Task: estimate the LDA result for GaSnSb (P-3m1) (-3% uniaxial strain along [1-100]).
Answer: electronic DOS in a window of about ±0.2 eV centered on the Fermi energy 0.035 states/eV per atom, strain energy E_s 6.319 meV per atom and σ_uniaxial (tensile > 0) -2.214 GPa

Q: What does r²SCAN+SOC give for trigonal Hf3S3SeTe2 (P31m)?
A: The calculated E_g^dir is 0.984 eV.